Calculated properties

Task: estimate the r2SCAN+U result for Li6PuO6 (lithium plutonium oxide) (#166).
Answer: size of the spin moment per plutonium atom with spin-orbit interaction included 1.98 μ_B

Q: What does revPBE+D3 give for rock-salt LaS (Fm-3m)?
A: The orientation-averaged shear modulus G is 41.6 GPa, the Young's modulus (isotropic average) is 108 GPa, the isotropic Poisson ratio ν is 0.296, the elastic modulus C11 is 226 GPa, the elastic modulus C12 is 19.3 GPa and the elastic modulus C13 is 19.3 GPa.